Calculated properties

* Zn2NiPaO6 [C2/c]: r2SCAN+U Zn 3d PDOS at E<sub>F</sub> (states/eV/Zn atom) 0.016, Ni 3d PDOS at E<sub>F</sub> (states/eV/Ni atom) 0.088, Pa 6d PDOS at E<sub>F</sub> (states/eV/Pa atom) 0.003, Pa 5f PDOS at E<sub>F</sub> (states/eV/Pa atom) 0.022, O 2p PDOS at E<sub>F</sub> (states/eV/O atom) 0.073
* MgAu<sub>5</sub>Zn [P4/mmm, No. 123]: r²SCAN Au 5d PDOS at E<sub>F</sub> (states/eV/Au atom) 0.083, Zn 3d PDOS at E<sub>F</sub> (states/eV/Zn atom) 0.013
* LaPd<sub>5</sub>Si<sub>2</sub> [Immm, No. 71]: r²SCAN La 5d PDOS at E<sub>F</sub> (states/eV/La atom) 0.47, La 4f PDOS at E<sub>F</sub> (states/eV/La atom) 0.060, Pd 4d PDOS at E<sub>F</sub> (states/eV/Pd atom) 0.23, Si 3p PDOS at E<sub>F</sub> (states/eV/Si atom) 0.38
* NaTl<sub>2</sub> [I4/mmm, No. 139]: r²SCAN Tl 6s PDOS at E<sub>F</sub> (states/eV/Tl atom) 0.083, Tl 6p PDOS at E<sub>F</sub> (states/eV/Tl atom) 0.40
* Cr<sub>2</sub>AgAu<sub>9</sub> [P4/mmm, No. 123]: r²SCAN Cr 3d PDOS at E<sub>F</sub> (states/eV/Cr atom) 0.25, Ag 4d PDOS at E<sub>F</sub> (states/eV/Ag atom) 0.022, Au 5d PDOS at E<sub>F</sub> (states/eV/Au atom) 0.092
* Mg<sub>2</sub>In<sub>7</sub> [P-31m, No. 162]: r²SCAN In 5s PDOS at E<sub>F</sub> (states/eV/In atom) 0.13, In 5p PDOS at E<sub>F</sub> (states/eV/In atom) 0.30
* CoAgSn<sub>4</sub> [C2/c, No. 15]: r²SCAN Co 3d PDOS at E<sub>F</sub> (states/eV/Co atom) 0.85, Ag 4d PDOS at E<sub>F</sub> (states/eV/Ag atom) 0.077, Sn 5s PDOS at E<sub>F</sub> (states/eV/Sn atom) 0.084, Sn 5p PDOS at E<sub>F</sub> (states/eV/Sn atom) 0.34
* BiMgTeO6 [P-31c]: r²SCAN Bi 6s PDOS at E<sub>F</sub> (states/eV/Bi atom) 0.52, Bi 6p PDOS at E<sub>F</sub> (states/eV/Bi atom) 0.016, Te 5s PDOS at E<sub>F</sub> (states/eV/Te atom) 0.013, Te 5p PDOS at E<sub>F</sub> (states/eV/Te atom) 0.033, O 2p PDOS at E<sub>F</sub> (states/eV/O atom) 0.26
* La8GaSb5 [I-4]: r2SCAN+rVV10 La 5d PDOS at E<sub>F</sub> (states/eV/La atom) 1.47, La 4f PDOS at E<sub>F</sub> (states/eV/La atom) 0.13, Ga 4s PDOS at E<sub>F</sub> (states/eV/Ga atom) 0.012, Ga 4p PDOS at E<sub>F</sub> (states/eV/Ga atom) 0.45, Sb 5s PDOS at E<sub>F</sub> (states/eV/Sb atom) 0.010, Sb 5p PDOS at E<sub>F</sub> (states/eV/Sb atom) 0.13
* Ta3MoFe2 [P4/mmm]: r²SCAN Ta 5d PDOS at E<sub>F</sub> (states/eV/Ta atom) 0.55, Mo 4d PDOS at E<sub>F</sub> (states/eV/Mo atom) 0.50, Fe 3d PDOS at E<sub>F</sub> (states/eV/Fe atom) 0.59
* CaNiZn [P6<sub>3</sub>/mmc, No. 194]: r²SCAN Ca 3d PDOS at E<sub>F</sub> (states/eV/Ca atom) 0.31, Ni 3d PDOS at E<sub>F</sub> (states/eV/Ni atom) 0.45, Zn 3d PDOS at E<sub>F</sub> (states/eV/Zn atom) 0.011
* Nb<sub>4</sub>SnC<sub>2</sub>S [P-6m2, No. 187]: r²SCAN Nb 4d PDOS at E<sub>F</sub> (states/eV/Nb atom) 0.60, Sn 5s PDOS at E<sub>F</sub> (states/eV/Sn atom) 0.032, Sn 5p PDOS at E<sub>F</sub> (states/eV/Sn atom) 0.23, C 2p PDOS at E<sub>F</sub> (states/eV/C atom) 0.076, S 3p PDOS at E<sub>F</sub> (states/eV/S atom) 0.075
* Pd6PtAg [P4/mmm]: r²SCAN Pd 4d PDOS at E<sub>F</sub> (states/eV/Pd atom) 1.13, Pt 5d PDOS at E<sub>F</sub> (states/eV/Pt atom) 1.28, Ag 4d PDOS at E<sub>F</sub> (states/eV/Ag atom) 0.092
* TaMo<sub>2</sub>Cr [F-43m, No. 216]: r²SCAN Ta 5d PDOS at E<sub>F</sub> (states/eV/Ta atom) 0.23, Mo 4d PDOS at E<sub>F</sub> (states/eV/Mo atom) 0.42, Cr 3d PDOS at E<sub>F</sub> (states/eV/Cr atom) 0.95
* TlInS [P2<sub>1</sub>/m, No. 11]: r2SCAN+rVV10 Tl 6s PDOS at E<sub>F</sub> (states/eV/Tl atom) 0.002, Tl 6p PDOS at E<sub>F</sub> (states/eV/Tl atom) 0.013, In 5s PDOS at E<sub>F</sub> (states/eV/In atom) 0.005, In 5p PDOS at E<sub>F</sub> (states/eV/In atom) 0.010, S 3p PDOS at E<sub>F</sub> (states/eV/S atom) 0.003
* LaTiSn<sub>3</sub> [P6<sub>3</sub>/mmc, No. 194]: r²SCAN La 5d PDOS at E<sub>F</sub> (states/eV/La atom) 0.21, La 4f PDOS at E<sub>F</sub> (states/eV/La atom) 0.090, Ti 3d PDOS at E<sub>F</sub> (states/eV/Ti atom) 0.65, Sn 5s PDOS at E<sub>F</sub> (states/eV/Sn atom) 0.020, Sn 5p PDOS at E<sub>F</sub> (states/eV/Sn atom) 0.12
* Zr<sub>4</sub>GaGe [P4/mcc, No. 124]: r²SCAN Zr 4d PDOS at E<sub>F</sub> (states/eV/Zr atom) 0.85, Ga 4s PDOS at E<sub>F</sub> (states/eV/Ga atom) 0.015, Ga 4p PDOS at E<sub>F</sub> (states/eV/Ga atom) 0.34, Ge 4s PDOS at E<sub>F</sub> (states/eV/Ge atom) 0.014, Ge 4p PDOS at E<sub>F</sub> (states/eV/Ge atom) 0.17
* Ba<sub>2</sub>Pd<sub>4</sub>AgSb<sub>3</sub> [P-4m2, No. 115]: r²SCAN Ba 5d PDOS at E<sub>F</sub> (states/eV/Ba atom) 0.44, Pd 4d PDOS at E<sub>F</sub> (states/eV/Pd atom) 0.34, Ag 4d PDOS at E<sub>F</sub> (states/eV/Ag atom) 0.050, Sb 5s PDOS at E<sub>F</sub> (states/eV/Sb atom) 0.034, Sb 5p PDOS at E<sub>F</sub> (states/eV/Sb atom) 0.61
* V5Au [Cmmm]: r²SCAN V 3d PDOS at E<sub>F</sub> (states/eV/V atom) 0.78, Au 5d PDOS at E<sub>F</sub> (states/eV/Au atom) 0.15
* Mg6Zn6In [Immm]: r²SCAN Zn 3d PDOS at E<sub>F</sub> (states/eV/Zn atom) 0.008, In 5s PDOS at E<sub>F</sub> (states/eV/In atom) 0.12, In 5p PDOS at E<sub>F</sub> (states/eV/In atom) 0.40
* La<sub>2</sub>Pd<sub>9</sub>In [Cmmm, No. 65]: r²SCAN La 5d PDOS at E<sub>F</sub> (states/eV/La atom) 0.32, La 4f PDOS at E<sub>F</sub> (states/eV/La atom) 0.038, Pd 4d PDOS at E<sub>F</sub> (states/eV/Pd atom) 0.35, In 5s PDOS at E<sub>F</sub> (states/eV/In atom) 0.068, In 5p PDOS at E<sub>F</sub> (states/eV/In atom) 0.48
* W<sub>2</sub>BeB [Amm2, No. 38]: r²SCAN W 5d PDOS at E<sub>F</sub> (states/eV/W atom) 0.64, B 2p PDOS at E<sub>F</sub> (states/eV/B atom) 0.095
* Ba<sub>20</sub>RhRu<sub>11</sub>O<sub>48</sub> [Pm, No. 6]: r²SCAN Ba 5d PDOS at E<sub>F</sub> (states/eV/Ba atom) 0.018, Rh 4d PDOS at E<sub>F</sub> (states/eV/Rh atom) 0.041, Ru 4d PDOS at E<sub>F</sub> (states/eV/Ru atom) 0.54, O 2p PDOS at E<sub>F</sub> (states/eV/O atom) 0.074
* TiFeNiZn [F-43m]: r²SCAN Ti 3d PDOS at E<sub>F</sub> (states/eV/Ti atom) 0.48, Fe 3d PDOS at E<sub>F</sub> (states/eV/Fe atom) 1.12, Ni 3d PDOS at E<sub>F</sub> (states/eV/Ni atom) 0.38, Zn 3d PDOS at E<sub>F</sub> (states/eV/Zn atom) 0.019